r2SCAN+rVV10 run on Ba6Pt3Bi in P21/m finished: ρ = 7.07 g/cm^3, signed distance to the hull of all other phases (positive above) = 41 meV atom⁻¹, cohesive energy per atom = 4.25 eV per atom, N(EF) = 0.48 per eV per atom